DFT results

According to r2SCAN, BaAu<sub>6</sub>Al (R-3m) has an ε<sub>2</sub>^inter(3 eV) of 9.0 and an ε<sub>2</sub>^inter(5 eV) of 4.8.

According to r2SCAN, Ag<sub>7</sub>Au<sub>2</sub> (P-31m) has an ε<sub>2</sub>^inter(0.5 eV) of 61, an ε<sub>2</sub>^inter(0.75 eV) of 19, an ε<sub>2</sub>^inter(1 eV) of 7.2, an ε<sub>2</sub>^inter(1.25 eV) of 3.5, an ε<sub>2</sub>^inter(1.5 eV) of 2.0 and an ε<sub>2</sub>^inter(2 eV) of 0.85.

According to r2SCAN, Sc4AlC2Bi (P-6m2) has an ε<sub>2</sub>^inter(0.5 eV) of 14, an ε<sub>2</sub>^inter(0.75 eV) of 40, an ε<sub>2</sub>^inter(1 eV) of 28, an ε<sub>2</sub>^inter(1.25 eV) of 16, an ε<sub>2</sub>^inter(1.5 eV) of 13 and an ε<sub>2</sub>^inter(2 eV) of 13.

According to r2SCAN, Y<sub>6</sub>Ir<sub>5</sub>Pd (Immm) has an ε<sub>2</sub>^inter(0.5 eV) of 105, an ε<sub>2</sub>^inter(0.75 eV) of 60, an ε<sub>2</sub>^inter(1 eV) of 39, an ε<sub>2</sub>^inter(1.25 eV) of 25, an ε<sub>2</sub>^inter(1.5 eV) of 18 and an ε<sub>2</sub>^inter(2 eV) of 9.8.

According to r2SCAN, GdCoSi<sub>3</sub> (I4mm) has an ε<sub>2</sub>^inter(0.5 eV) of 40, an ε<sub>2</sub>^inter(0.75 eV) of 34, an ε<sub>2</sub>^inter(1 eV) of 24, an ε<sub>2</sub>^inter(1.25 eV) of 28, an ε<sub>2</sub>^inter(1.5 eV) of 37 and an ε<sub>2</sub>^inter(2 eV) of 23.

According to r2SCAN, HfTaNiSi<sub>2</sub> (C2/m) has an ε<sub>2</sub>^inter(0.5 eV) of 56, an ε<sub>2</sub>^inter(0.75 eV) of 30, an ε<sub>2</sub>^inter(1 eV) of 23, an ε<sub>2</sub>^inter(1.25 eV) of 24, an ε<sub>2</sub>^inter(1.5 eV) of 24 and an ε<sub>2</sub>^inter(2 eV) of 20.

According to r2SCAN, TiNb<sub>7</sub> (I4/mmm) has an ε<sub>2</sub>^inter(0.5 eV) of 118, an ε<sub>2</sub>^inter(0.75 eV) of 33, an ε<sub>2</sub>^inter(1 eV) of 20, an ε<sub>2</sub>^inter(1.25 eV) of 17, an ε<sub>2</sub>^inter(1.5 eV) of 15 and an ε<sub>2</sub>^inter(2 eV) of 15.

At the r2SCAN level, TaPtCu (Imm2) shows an ε<sub>2</sub>^inter(3 eV) of 19 and an ε<sub>2</sub>^inter(5 eV) of 13.

According to r2SCAN, NiRhZnIn (Pmmm) has an ε<sub>2</sub>^inter(0.5 eV) of 74, an ε<sub>2</sub>^inter(0.75 eV) of 44, an ε<sub>2</sub>^inter(1 eV) of 28, an ε<sub>2</sub>^inter(1.25 eV) of 24, an ε<sub>2</sub>^inter(1.5 eV) of 20 and an ε<sub>2</sub>^inter(2 eV) of 16.

According to r2SCAN, TiAgSn (P6<sub>3</sub>/mmc) has an ε<sub>2</sub>^inter(3 eV) of 19 and an ε<sub>2</sub>^inter(5 eV) of 10.

At the r2SCAN level, Ni<sub>4</sub>Sb<sub>3</sub>Se<sub>5</sub> (R3) shows an ε<sub>2</sub>^inter(0.5 eV) of 94, an ε<sub>2</sub>^inter(0.75 eV) of 42, an ε<sub>2</sub>^inter(1 eV) of 21, an ε<sub>2</sub>^inter(1.25 eV) of 19, an ε<sub>2</sub>^inter(1.5 eV) of 24 and an ε<sub>2</sub>^inter(2 eV) of 23.

According to r2SCAN+rVV10, YZrSb (P4/nmm) has an ε<sub>2</sub>^inter(3 eV) of 12 and an ε<sub>2</sub>^inter(5 eV) of 8.2.

According to r2SCAN, Ca<sub>5</sub>Mg<sub>4</sub>Rh<sub>4</sub> (I4/m) has an ε<sub>2</sub>^inter(3 eV) of 9.0 and an ε<sub>2</sub>^inter(5 eV) of 2.8.

At the r2SCAN+rVV10 level, Sn6PSe3S2 (C2/m) shows an ε<sub>2</sub>^inter(0.5 eV) of 12, an ε<sub>2</sub>^inter(0.75 eV) of 4.5, an ε<sub>2</sub>^inter(1 eV) of 7.4, an ε<sub>2</sub>^inter(1.25 eV) of 14, an ε<sub>2</sub>^inter(1.5 eV) of 22 and an ε<sub>2</sub>^inter(2 eV) of 34.

According to r2SCAN, Sr<sub>2</sub>InSi<sub>2</sub> (Cmmm) has an ε<sub>2</sub>^inter(3 eV) of 10 and an ε<sub>2</sub>^inter(5 eV) of 5.0.

At the r2SCAN level, Pt5Cu7 (C222) shows an ε<sub>2</sub>^inter(0.5 eV) of 91, an ε<sub>2</sub>^inter(0.75 eV) of 67, an ε<sub>2</sub>^inter(1 eV) of 59, an ε<sub>2</sub>^inter(1.25 eV) of 44, an ε<sub>2</sub>^inter(1.5 eV) of 34 and an ε<sub>2</sub>^inter(2 eV) of 21.

At the r2SCAN level, Cu2BS3 (Cc) shows an ε<sub>2</sub>^inter(0.5 eV) of 29, an ε<sub>2</sub>^inter(0.75 eV) of 15, an ε<sub>2</sub>^inter(1 eV) of 7.6, an ε<sub>2</sub>^inter(1.25 eV) of 4.9, an ε<sub>2</sub>^inter(1.5 eV) of 3.4 and an ε<sub>2</sub>^inter(2 eV) of 1.1.

According to r2SCAN, ZrTi<sub>3</sub>Sb<sub>2</sub>P<sub>2</sub> (P3m1) has an ε<sub>2</sub>^inter(0.5 eV) of 57, an ε<sub>2</sub>^inter(0.75 eV) of 43, an ε<sub>2</sub>^inter(1 eV) of 35, an ε<sub>2</sub>^inter(1.25 eV) of 26, an ε<sub>2</sub>^inter(1.5 eV) of 21 and an ε<sub>2</sub>^inter(2 eV) of 16.

At the r2SCAN level, YPdCu<sub>2</sub>Ga<sub>4</sub> (R-3m) shows an ε<sub>2</sub>^inter(0.5 eV) of 79, an ε<sub>2</sub>^inter(0.75 eV) of 44, an ε<sub>2</sub>^inter(1 eV) of 21, an ε<sub>2</sub>^inter(1.25 eV) of 14, an ε<sub>2</sub>^inter(1.5 eV) of 14 and an ε<sub>2</sub>^inter(2 eV) of 19.

At the r2SCAN level, Rh<sub>5</sub>Zn<sub>4</sub>Si (P4/mmm) shows an ε<sub>2</sub>^inter(0.5 eV) of 68, an ε<sub>2</sub>^inter(0.75 eV) of 39, an ε<sub>2</sub>^inter(1 eV) of 22, an ε<sub>2</sub>^inter(1.25 eV) of 16, an ε<sub>2</sub>^inter(1.5 eV) of 16 and an ε<sub>2</sub>^inter(2 eV) of 15.

At the r2SCAN+rVV10 level, BaAg2AsSe4 (I222) shows an ε<sub>2</sub>^inter(3 eV) of 3.9 and an ε<sub>2</sub>^inter(5 eV) of 6.5.

According to r2SCAN, Sc<sub>2</sub>MgNi<sub>2</sub> (P4/mbm) has an ε<sub>2</sub>^inter(3 eV) of 11 and an ε<sub>2</sub>^inter(5 eV) of 5.6.

According to r2SCAN, La<sub>8</sub>GaAl<sub>2</sub> (C2/m) has an ε<sub>2</sub>^inter(0.5 eV) of 92, an ε<sub>2</sub>^inter(0.75 eV) of 58, an ε<sub>2</sub>^inter(1 eV) of 45, an ε<sub>2</sub>^inter(1.25 eV) of 39, an ε<sub>2</sub>^inter(1.5 eV) of 34 and an ε<sub>2</sub>^inter(2 eV) of 25.

At the r2SCAN level, PuSi (Pnma) shows an ε<sub>2</sub>^inter(0.5 eV) of 25, an ε<sub>2</sub>^inter(0.75 eV) of 22, an ε<sub>2</sub>^inter(1 eV) of 23, an ε<sub>2</sub>^inter(1.25 eV) of 19, an ε<sub>2</sub>^inter(1.5 eV) of 18 and an ε<sub>2</sub>^inter(2 eV) of 15.